Simulation summary

hexagonal Y₁₀Si₃Sb₃ [P6̄2m]
functional: r²SCAN
remark: metallic, and in good metals electrons carry most of the heat
K/μ: 1.50
longitudinal sound velocity: 5.10 km/s
v_t: 3.03 km/s
average speed of sound: 3.35 km/s
Debye temperature (Θ_D): 336 K
amorphous limit of the lattice thermal conductivity: 0.70 W/m·K

orthorhombic Mg₆IrAu₅ [Cmmm]
functional: r²SCAN
remark: metallic, and in good metals electrons carry most of the heat
K/μ: 3.62
longitudinal sound velocity: 3.57 km/s
v_t: 1.60 km/s
average speed of sound: 1.81 km/s
Debye temperature (Θ_D): 210 K
amorphous limit of the lattice thermal conductivity: 0.57 W/m·K